r2SCAN with HSE06 band edges run on orthorhombic ordered Sc0.5Al0.5N in Pmc21, N interstitial, defect formation energy minimized over growth conditions finished: formation energy at the VBM for charge state -3 = 11.82 eV